Simulation summary

crystal & space group & case & functional & third- to second-order force ratio F3/F2 in percent at classical thermal displacements & four-phonon share of heat-carrying phonon scattering in per cent & wave-like tunneling share of κL in percent \\
\hline
CoCrF6 & #2 & at 300 K & r²SCAN+U & 19 & 8 & 5 \\